Calculated properties

At the HSE06 level, Na2NpPbS4 in P2/m shows a computed minimum direct band gap of 1.84 eV.
According to r²SCAN, B4Ir3La2Rh3 in P2/m has an unscreened Drude plasma energy of 4.40 eV, a minimum unscreened ħω_p over polarizations of 3.15 eV, a lowest volume plasmon energy E_p of 12.89 eV, a −Re(ε)/Im(ε) at a wavelength of 633 nm of 0.05, an opaque-surface solar absorptance α_sol of 45 % and a luminous transmittance of a 10 nm thick film of 27 %.
At the r²SCAN level, CsK2O5RbSb2 in Cm shows a hole effective mass at 13° from [10−1] of 2.2 m_0, a hole effective mass at 21° from the normal to the ab plane of 4.0 m_0 and a hole effective mass along [010] of 15 m_0.
According to AMSET (on HSE06's bands), K2CeAg2S4 in C2/m has an electron mobility in the photodiode of 0.9 cm²/(V s) and a photodiode hole mobility μ_h of 7.4 cm²/(V s).
According to r2SCAN+U, AlBi2FeO6 in R3 has a distance to the convex hull of 45 meV atom⁻¹, a density of 8.34 g/cc and a DFT+SOC formation energy of -1.832 eV atom⁻¹.
According to BEEF-vdW, a substitutional Hf impurity at the Ca site (Hf_Ca) in Ag3CaSr in Cmcm (1/6 substitution) (remark: doubtful: it includes the strain energy of another functional's geometry) has an energy of substitution of 1.8 eV.
According to r²SCAN, CeOsP2 in R-3m has a V_zz at the P nucleus of 1.27 ×10²¹ V/m² and a P-site field-gradient asymmetry parameter of 0.00.
At the mBEEF level, Au substituting for Ge (next to 3 Se and 3 Te) in Sn2Ge2SeTe3 in R3m (1 in 8) (remark: doubtful: it includes the strain energy of another functional's geometry) shows an energy of substitution of 0.3 eV.
According to HSE06, ZrGeO4 in I-4m2 has a computed E_g (direct) of 5.292 eV, an arithmetic mean of the Voigt and Reuss shear moduli of 61.53 GPa, a polycrystalline Young's modulus (Hill) of 166.9 GPa, an elastic stiffness constant C11 of 323.1 GPa, an elastic stiffness constant C12 of 113.2 GPa and an elastic stiffness constant C13 of 148.3 GPa.
According to r2SCAN+D3(BJ), Cl6PtS2 in P-1 (at 4 gigapascals) has a softest optical mode frequency at q = 0 (negative if unstable) of 74.09 cm-1.
According to HSE06+SOC, MoNTa in P4/nmm has an intrinsic S at T = 300 K (DOS scattering model) of 8 uV/K, an intrinsic S at T = 600 K (DOS scattering model) of 16 uV/K and an intrinsic S at T = 900 K (DOS scattering model) of 21 uV/K.
At the r2SCAN+U level, Fe3O24Se6Zn2 in P-1 shows a K_0 of 30 GPa.
At the r2SCAN+rVV10 level, Nd(0001) [P6_3/mmc] grown on GeSb2Te4(0001) [R-3m] (remark: this method failed a lab check: work of separation) shows a work per unit area to separate the interface into two free surfaces of 1.93 J m⁻².
At the r2SCAN with HSE06 band edges level, a substitutional Br impurity at the Se site (Br_Se) in CuSe2Y in P2/m (Wyckoff 2m, x = 0.25, y = 0, z = 0.67, optimal growth conditions for forming this defect) (remark: further charges may be stable) shows a formation energy in the +1 charge state with the Fermi level at the valence band maximum of 0.13 eV and a formation energy in the 0 charge state with the Fermi level at the valence band maximum of 1.71 eV.
At the LDA level, HgMg4PbSe4Te2 in Cm (+1.5% biaxial strain parallel to (010)) shows a hole conductivity effective mass (directional harmonic mean) of 0.786 m_0.
According to r²SCAN, C3Mo2U2 in C2/m has a density of 11.61 g/cc, a formation energy ΔE_cp relative to the most competing phases of 34 meV atom⁻¹, an E_coh per atom of 6.72 eV atom⁻¹ and a total DOS at the Fermi energy of 0.83 per eV per atom.
According to optPBE-vdW, Bi2Ge2S5 in P-3m1 has an onset of the high-absorption region (α ≥ 10/μm) of 1.553 eV, a power reflection coefficient at 589 nm of 52.63 %, a RI at 589 nm of 5.671, an extinction coefficient κ (λ = 589 nm) of 1.839, a RI at 193 nm of 0.712 and an extinction coefficient κ (λ = 193 nm) of 1.449.
At the r²SCAN level, B2Ni7Sr3 in R-3m shows a CIELAB lightness L* of 77, a CIELAB red-green coordinate a* of 0.00, a b* of 7 and a CIE 1976 a,b chroma of 7.
According to r²SCAN, KSnPS4 in P21/c has a V_zz at the P nucleus of -1.47 ×10²¹ V/m² and a P-site field-gradient asymmetry parameter of 0.96.
According to r²SCAN, GePt5Sc in P4/mmm has a density of states at the Fermi level with spin-orbit coupling of 0.33 per eV per atom.
According to PBEsol, Al2Ga2N3P in P3m1 (under uniaxial strain of +0.8% in the [1-100] direction) has a volume per atom of 13 Å^3/atom.
According to r²SCAN, MgPt9Sc2 in P4/mmm has a shear modulus of elasticity of 93.0 GPa, a tensile modulus of 244 GPa, a Poisson ratio of 0.31, a density of 16.6 g/cc, a bulk modulus under hydrostatic loading of 214 GPa and a universal anisotropy factor A_U of 0.32.
According to r2SCAN with HSE06 band edges, interstitial H (H_i) in Mo3O12Y2 in Pba2 has an E(+/0) - E_VBM of 4.15 eV, an E_CBM - E(+/0) of 0.89 eV, an E(0/−) - E_VBM of 4.43 eV and an E_CBM - E(0/−) of 0.60 eV.
According to HSE06, Al3As5B2 in R3m (-1.2% biaxial strain parallel to (10-10)) has a softest optical mode frequency at q = 0 (negative if unstable) of 52.90 cm-1.